{"formula": "TiTaC2", "sg": "R3m", "xc": "DFT-PBE", "unit cell volume (hexagonal axes, 12 atoms) [Å³]": 164.3, "volume per atom [Å³]": 13.69}
{"formula": "HfNbTa2Mo4", "sg": "P4/mmm", "xc": "SevenNet-0 (machine-learned potential)", "unit cell volume (Z = 1) [Å³]": 138.3}
{"formula": "L12 Pt3Sn", "sg": "Pm-3m", "xc": "MACE-MPA-0 (machine-learned potential)", "unit cell volume [Å³]": 66.82, "number of atoms in the cell": 4, "volume per atom [Å³]": 16.71}
{"formula": "HfTiCu₂Ge₂ (hafnium titanium copper germanide)", "sg": "#107", "xc": "DFT-PBEsol", "unit cell volume [Å³]": 179.4, "number of formula units Z": 2, "volume per atom [Å³]": 14.95}
{"formula": "Bi₂S₃ (bismuth sulphide)", "sg": "#167", "xc": "AM05", "unit cell volume (hexagonal axes) [Å³]": 824.8, "number of formula units Z": 6, "volume per atom [Å³]": 27.49}
{"formula": "NaBa₃SiS₃", "sg": "#217", "xc": "DFT (r2SCAN)", "unit cell volume (64 atoms) [Å³]": 1998}
{"formula": "Th-Cu-Al compound ThCu₄Al₈", "sg": "#139", "xc": "DFT (r2SCAN)", "unit cell volume (26 atoms) [Å³]": 400.9, "volume per atom [Å³]": 15.42}
{"formula": "Ca-Au-In compound CaAu₄In", "sg": "#65", "xc": "DFT (r2SCAN)", "unit cell volume [Å³]": 238.7, "number of formula units Z": 2}
{"formula": "Pt-Ni-Cu-Al compound PtNi₃Cu₃Al", "sg": "#160", "xc": "DFT-PBEsol", "unit cell volume (hexagonal axes) [Å³]": 281.3, "number of atoms in the cell": 24}
{"formula": "CdSnO3", "sg": "C2/m", "xc": "DFT-PBEsol", "unit cell volume [Å³]": 279.3, "number of atoms in the cell": 20, "volume per atom [Å³]": 13.97}
{"formula": "LaMnPdSi₂ (lanthanum manganese palladium silicide)", "sg": "#119", "xc": "DFT (r2SCAN)", "unit cell volume (10 atoms) [Å³]": 184.5}
{"formula": "VCrIrSi (vanadium chromium iridium silicide)", "sg": "#216", "xc": "DFT-PBEsol", "unit cell volume [Å³]": 197.9, "number of atoms in the cell": 16, "volume per atom [Å³]": 12.37}
{"formula": "MnHg₃Se₄ (manganese mercury selenide)", "sg": "#215", "xc": "r2SCAN+rVV10", "unit cell volume (8 atoms) [Å³]": 224.5}
{"formula": "Nb₂WB₆ (niobium tungsten boride)", "sg": "#166", "xc": "rSCAN", "unit cell volume (hexagonal axes) [Å³]": 244.3, "number of formula units Z": 3}
{"formula": "Zr-Co-Cu compound Zr₃Co₂Cu", "sg": "#65", "xc": "DFT (r2SCAN)", "unit cell volume (Z = 2) [Å³]": 195.3}
{"formula": "CdZn3Te4", "sg": "P-4m2", "xc": "PBEsol+U", "unit cell volume (8 atoms) [Å³]": 233.5}
{"formula": "In₇N₂P₅", "sg": "#160", "xc": "r2SCAN+D4", "unit cell volume (hexagonal axes, Z = 3) [Å³]": 942.7}
{"formula": "Pt₂GaGeSe₈", "sg": "#10", "xc": "DFT (r2SCAN)", "unit cell volume [Å³]": 263.3, "number of atoms in the cell": 12, "volume per atom [Å³]": 21.94}
{"formula": "Al₄N₂PAs", "sg": "#160", "xc": "DFT (r2SCAN)", "unit cell volume (hexagonal axes, Z = 3) [Å³]": 371.5}
{"formula": "Hf-Ti-Mn-Ru compound HfTiMnRu", "sg": "#99", "xc": "DFT-PBEsol", "unit cell volume (4 atoms) [Å³]": 58.72}
{"formula": "Pt2B", "sg": "P-3m1", "xc": "DFT-PBE", "unit cell volume (Z = 1) [Å³]": 40.20}
{"formula": "CsAg₅Te₃ (cesium silver telluride)", "sg": "#136", "xc": "RPBE", "unit cell volume [Å³]": 1115, "number of atoms in the cell": 36, "volume per atom [Å³]": 30.98}
{"formula": "Zn-In-Ga compound ZnInGa", "sg": "#129", "xc": "rev-vdW-DF2", "unit cell volume (Z = 2) [Å³]": 121.1}
{"formula": "MgBeSn₂P₂As₂", "sg": "#1", "xc": "PET-OMat-S (machine-learned potential)", "unit cell volume (Z = 1) [Å³]": 192.3}
{"formula": "CdAlBiTe (cadmium aluminum bismuth telluride)", "sg": "#160", "xc": "DFT (r2SCAN)", "unit cell volume (hexagonal axes) [Å³]": 402.7, "number of atoms in the cell": 12, "volume per atom [Å³]": 33.56}
{"formula": "PdSeS", "sg": "#14", "xc": "PET-OMAD-S (machine-learned potential)", "unit cell volume [Å³]": 241.0, "number of formula units Z": 4}
{"formula": "CdSc₂O₄ (cadmium scandium oxide)", "sg": "#82", "xc": "SevenNet-l3i5 (machine-learned potential)", "unit cell volume [Å³]": 245.5, "number of formula units Z": 2}
{"formula": "TiSiO4", "sg": "P2", "xc": "DFT-PBEsol", "unit cell volume (Z = 3) [Å³]": 286.3}
{"formula": "YUO4", "sg": "R-3m", "xc": "DFT (r2SCAN)", "unit cell volume (hexagonal axes, 18 atoms) [Å³]": 230.8, "volume per atom [Å³]": 12.82}
{"formula": "CaGe(BO₃)₂", "sg": "#15", "xc": "DFT (r2SCAN)", "unit cell volume (40 atoms) [Å³]": 406.4}
{"formula": "Fe-Co-Ni compound FeCoNi₂", "sg": "#47", "xc": "MACE-MPA-0 (machine-learned potential)", "unit cell volume (4 atoms) [Å³]": 44.84, "volume per atom [Å³]": 11.21}
{"formula": "RbHgBiBr₆ (rubidium mercury bismuth bromide)", "sg": "#149", "xc": "MACE-MPA-0+D3(BJ) (machine-learned potential)", "unit cell volume (9 atoms) [Å³]": 341.4}